Computed values

## a-La0.2Al0.2O0.6, point defect Cu_i
HSE06 hybrid DFT results
remark: this method missed its lab check; a learned potential made the glass; only 2 of 6 sites gave a value
σ of the vertical level E − EV over sites, q = +2 → +3: 0.05 eV